CHGNet 0.3.0 (machine-learned potential) predicts that A15 V₃Sn (remark: without LO-TO splitting) has a top zone-centre optical mode of 213 cm-1.

HSE06 hybrid DFT predicts that YCrOTe₂ (C2/m) has a calculated E_gap of 0.00 eV.

r²SCAN+rVV10 predicts that ScPSe2S2 (P-1) has a cell volume per atom of 23.3 Å3/atom.

DFT (PBEsol) gives NbPd₂Zn₃ (P4mm) an E_f of -0.33 eV per atom.

HSE06 hybrid DFT predicts that CuSc2AsS2 (R3m) has a calculated E_gap of 0.65 eV.

r²SCAN + SOC gives holes in Ti₃Ni₄Sb₄ (I4̄2m) (remark: The undoped crystal's own electrons and holes change the coefficient by 10 μV/K or more up to 10¹⁸ per cm³ at 600 K and up to 10²⁰ at 900 K, and the second set's often at heavier doping and lower temperature too. Those values, of which some even have their sign reversed, hang on the gap, and on giving electrons and holes the same relaxation time. HSE06 gives these bands a gap of 0.81 eV) a Seebeck coefficient (1e+18 cm⁻³ doping, 600 K) of 559 μV K⁻¹, a Seebeck coefficient (1e+19 cm⁻³ doping, 600 K) of 542 μV K⁻¹, a Seebeck coefficient (1e+20 cm⁻³ doping, 600 K) of 350 μV K⁻¹ and a Seebeck coefficient (1e+21 cm⁻³ doping, 600 K) of 176 μV K⁻¹.

HSE06 hybrid DFT predicts that A-site-ordered perovskite EuCu₃Mn₄O₁₂ has a calculated band gap in one spin channel of 2.47 eV.

r²SCAN + SOC predicts that K2CeO3 (C2/m) has a valence-band spin-splitting energy of 0.00 meV, an α (VB spin splitting) of 0.00 eV Å, a spin splitting of the conduction band of 0.00 meV and a spin-splitting coefficient αCB of 0.00 eV Å.

HSE06 + SOC predicts that negative charge carriers (e⁻) in Na₂OsO₄ (P6̄2m) (remark: The electrons are so heavy that they may hop rather than move in bands, which the calculation assumes) has a Seebeck coefficient (1e+18 cm⁻³ doping, 600 K) of -850 μV K⁻¹, a Seebeck coefficient (1e+19 cm⁻³ doping, 600 K) of -652 μV K⁻¹, a Seebeck coefficient (1e+20 cm⁻³ doping, 600 K) of -454 μV K⁻¹ and a Seebeck coefficient (1e+21 cm⁻³ doping, 600 K) of -257 μV K⁻¹.

r²SCAN with HSE06 band edges gives ScPd on 3C-SiC(001) (remark: this method failed its lab check) a ΦBn of 0.44 eV and a ΦBp of 1.78 eV.

r²SCAN+rVV10 with HSE06 band edges gives F on Te's site in Cd3BeTe4 (I-42m) a zero-phonon line (ZPL) for hole capture at q = 0 of 1.41 eV, a lattice relaxation energy for hole capture by the 0 charge state of 1.05 eV, a mean phonon energy ħω for hole capture at q = 0 of 17 meV, a lower bound on the HR factor for hole capture at charge 0 of 60.5 and a classical energy barrier for hole capture by multiphonon emission at charge 0 of 0.03 eV.

r²SCAN+rVV10 predicts that the 121Sb Mössbauer spectrum of La₆Sb₃As₂Te (C2/m) has an average Mössbauer isomer shift (IS) referenced to InSb of 1.09 mm/s.

r2SCAN meta-GGA predicts that Pd₃InSnBi (R3) (on the lattice of Au3InSnBi) has a lowest ω_opt(Γ) (< 0 if imaginary) of 36.33 cm-1.

r2SCAN meta-GGA gives MgZn(SO4)2 (P21/c) an EFG Vzz (Mg) of -1.74 ×10²¹ V/m², a ηQ(Mg) of 0.95, an absolute value of the nuclear quadrupole coupling constant of magnesium of 8.38 MHz, a max. NQR freq. (Mg) of 2.24 MHz, an EFG Vzz (Zn) of 8.55 ×10²¹ V/m² and a ηQ(Zn) of 0.89.

r²SCAN with HSE06 band edges predicts that Zn_Cu in AgCu₂PSe₄ (I4̄2m) (in the growth that favours it most) (remark: further charges may be stable) has a formation energy E_f of the defect with charge +1 for a Fermi level at the top of the valence band of 0.21 eV, a formation energy E_f of the defect with charge 0 for a Fermi level at the top of the valence band of 1.45 eV and a formation energy E_f of the defect with charge -1 for a Fermi level at the top of the valence band of 3.15 eV.

r2SCAN meta-GGA predicts that CaPd2Ga (Fm-3m) has a calculated density of 7.71 g/cm3, an energy relative to competing phases of 201 meV atom⁻¹, a cohesion energy of 3.89 eV per atom and a N(EF) of 0.49 per eV per atom.